compound  space group  theory  closest approach in energy of the top valence band to the next lower band around the VBM [eV]  smallest principal effective mass of holes [m0]  m_h* along the heaviest direction [m0]  vertical energy spacing from the valence band edge to the next band below [eV]
rhombohedral Tl2NiMnO6 (thallium nickel manganese oxide)  R3  r2SCAN+U  0.00  2.86  8.32  0.12